Simulation summary

Crystal & Space group & Theory & Result \\
\hline
Ni$_{5}$Te & #12 & DFT-r2SCAN & ρλ along the worst axis 18.3 ×10⁻¹⁶ Ω m² \\
TiWB3 & Cmcm & DFT-r2SCAN & ρλ along the worst axis 13.8 ×10⁻¹⁶ Ω m² \\
Pd2CuBi & P4/mmm & DFT-r2SCAN & ρλ along the worst axis 16.8 ×10⁻¹⁶ Ω m² \\
La$_{6}$Sb$_{2}$Te$_{3}$Se & #12 & r²SCAN+rVV10 & ρλ along the worst axis 32.4 ×10⁻¹⁶ Ω m² \\
TiAuGa & P63/mmc & DFT-r2SCAN & ρλ along the worst axis 26.4 ×10⁻¹⁶ Ω m² \\
YbCo$_{3}$ & #166 & DFT-r2SCAN & ρλ along the worst axis 23.0 ×10⁻¹⁶ Ω m²; degree of transport spin polarisation 71 % \\
Ag$_{3}$SnTe$_{2}$ & #12 & r²SCAN+rVV10 & ρλ along the worst axis 189 ×10⁻¹⁶ Ω m² \\
MnCoZn & #156 & DFT-r2SCAN & ρλ along the worst axis 13.0 ×10⁻¹⁶ Ω m²; degree of transport spin polarisation 72 % \\
La$_{3}$N$_{2}$S & #164 & DFT-r2SCAN & ρλ along the worst axis 117 ×10⁻¹⁶ Ω m² \\
TaVB & #62 & DFT-r2SCAN & ρλ along the worst axis 21.0 ×10⁻¹⁶ Ω m² \\
CrNi$_{5}$ & #65 & DFT-r2SCAN & ρλ along the worst axis 11.6 ×10⁻¹⁶ Ω m²; degree of transport spin polarisation 20 % \\
Sc$_{2}$RhPd & #123 & DFT-r2SCAN & ρλ along the worst axis 13.0 ×10⁻¹⁶ Ω m² \\
La$_{3}$Mg$_{2}$Al & #164 & DFT-r2SCAN & ρλ along the worst axis 20.2 ×10⁻¹⁶ Ω m² \\
VAu$_{3}$Al & #2 & DFT-r2SCAN & ρλ along the worst axis 39.0 ×10⁻¹⁶ Ω m² \\
CeYP$_{2}$ & #166 & DFT-r2SCAN & ρλ along the worst axis 59.1 ×10⁻¹⁶ Ω m²; degree of transport spin polarisation -52 % \\
ScMn$_{6}$Al$_{6}$ & #44 & DFT-r2SCAN & ρλ along the worst axis 42.6 ×10⁻¹⁶ Ω m² \\
La$_{2}$AgAu & #31 & DFT-r2SCAN & ρλ along the worst axis 32.3 ×10⁻¹⁶ Ω m² \\
Ni$_{2}$PdSn$_{4}$ & #166 & DFT-r2SCAN & ρλ along the worst axis 25.5 ×10⁻¹⁶ Ω m² \\
La$_{2}$MnNi$_{3}$Sb$_{4}$ & #115 & DFT-r2SCAN & ρλ along the worst axis 56.1 ×10⁻¹⁶ Ω m² \\
CaLa2InN & P4/mmm & r²SCAN+rVV10 & ρλ along the worst axis 58.9 ×10⁻¹⁶ Ω m² \\
ThMgPd$_{2}$Ge$_{2}$ & #164 & DFT-r2SCAN & ρλ along the worst axis 13.3 ×10⁻¹⁶ Ω m² \\
W2Cr3Fe & R-3m & DFT-r2SCAN & ρλ along the worst axis 16.2 ×10⁻¹⁶ Ω m²; degree of transport spin polarisation 8 % \\
La$_{5}$Mg & #123 & DFT-r2SCAN & ρλ along the worst axis 32.1 ×10⁻¹⁶ Ω m² \\
Sr$_{2}$AuGa$_{3}$ & #25 & DFT-r2SCAN & ρλ along the worst axis 53.4 ×10⁻¹⁶ Ω m² \\